We ran DFT-PBEsol on tellurium at the phosphorus position in B8 aluminum phosphide (1/18 substitution) (remark: doubtful) and found that its substitutional energy is 0.47 eV.